Simulation summary

Formula & Symmetry & System & Functional & Result \\
\hline
ULiNaF$_6$ & P4$_2$nm & - & DFT-HSE06 & calculated band gap 3.66 eV \\
MnMg$_2$IBr$_5$ & Cm & AFM, alternating (001) planes & DFT-r2SCAN & largest spin moment on one atom 4.594 μB \\
Pd$_{13}$Te$_2$ & P-1 & - & PBEsol+DMFT at 600 K with a fixed double counting & magnetic ions' share of the states at the poorer edge of the gap by DMFT, taken as 0 if there is no gap or a wide band sets it 0.00 % \\
Fe$_8$Ta$_3$Hf & R3m & - & DFT-r2SCAN & field gradient Vzz (Hf) 0.78 ×10²¹ V/m²; field gradient's asymmetry (Hf) 0.00; quadrupole coupling size (Hf) 63.2 MHz; highest NQR line (Hf) 13.6 MHz \\